DFT results

bilayer with W0.75Mo0.25S2 on top of HfSeS by r2SCAN+rVV10 → interlayer binding energy 15.8 meV/Å², vertical distance between the layers 3.35 Å, interface dipole energy -0.0253 eV
MoTe2 on PtSe2 by r2SCAN+rVV10 → interlayer binding energy 16.0 meV/Å², vertical distance between the layers 3.68 Å, interface dipole energy -0.162 eV
bilayer with GaSe on top of PtSeTe by r2SCAN+rVV10 → interlayer binding energy 12.79 meV/Å², vertical distance between the layers 3.714 Å, interface dipole energy -0.01 eV
bilayer with HfSe3 on top of MoS2 by r2SCAN+rVV10 → interlayer binding energy 17.34 meV/Å², vertical distance between the layers 3.478 Å, interface dipole energy -0.099 eV
ZrSeS on MoSTe by r2SCAN+rVV10 (remark: unreliable, as it has next to no gap) → interlayer binding energy 16.2 meV/Å², vertical distance between the layers 3.58 Å
bilayer with PbBi2Te4 on top of HfNBr by r2SCAN+rVV10 → interlayer binding energy 13.2 meV/Å², vertical distance between the layers 3.61 Å, interface dipole energy 0.0890 eV
bilayer with SbI3 on top of In2Se3-tet by r2SCAN+rVV10 → interlayer binding energy 10.5 meV/Å², vertical distance between the layers 3.64 Å, interface dipole energy -0.0159 eV
bilayer with PtSTe on top of PtS2 by r2SCAN+rVV10 → interlayer binding energy 15.33 meV/Å², vertical distance between the layers 3.547 Å, interface dipole energy -0.317 eV
bilayer with PtSe2 on top of SnS2 by r2SCAN+rVV10 → interlayer binding energy 13.25 meV/Å², vertical distance between the layers 3.447 Å, interface dipole energy 0.037 eV
GeI2 on MoS2 by r2SCAN+rVV10 → interlayer binding energy 13.32 meV/Å², vertical distance between the layers 3.584 Å, interface dipole energy -0.093 eV
bilayer with BiTeI on top of CdPSe3 by r2SCAN+rVV10 → interlayer binding energy 11.2 meV/Å², vertical distance between the layers 3.63 Å, interface dipole energy 0.0187 eV
bilayer with MoTeS on top of ZrS2 by r2SCAN+rVV10 → interlayer binding energy 15.50 meV/Å², vertical distance between the layers 3.327 Å, interface dipole energy -0.02 eV